Computed values

ZrWO4 (space group I4_1/amd, tetragonal) by r2SCAN+U -> free path beyond which half of the heat is carried at 300 K by the Boltzmann equation in r2SCAN+U 30.1 nm, share of the heat-carrying phonons' scattering that is by four-phonon collisions at 300 K by the Boltzmann equation in r2SCAN+U 3.6 %
Ca2AgNi2V2O8(AsO4) (space group Ibca, orthorhombic) by r2SCAN+U -> free path beyond which half of the heat is carried at 300 K by the Boltzmann equation in r2SCAN+U 34.2 nm, share of the heat-carrying phonons' scattering that is by four-phonon collisions at 300 K by the Boltzmann equation in r2SCAN+U 8.0 %
CaNiCrO(PO4)2 (space group Pnma, orthorhombic) by r2SCAN+U -> free path beyond which half of the heat is carried at 300 K by the Boltzmann equation in r2SCAN+U 29.3 nm, share of the heat-carrying phonons' scattering that is by four-phonon collisions at 300 K by the Boltzmann equation in r2SCAN+U 16.8 %